First-principles data

Cs2 Ga1 Na1 P2 (Ibam, #72) | r2SCAN+rVV10 | εs 11.0
C1 Lu1 Mo1 S1 (Pmmn, #59) | PBE | calculated band gap 0.00 eV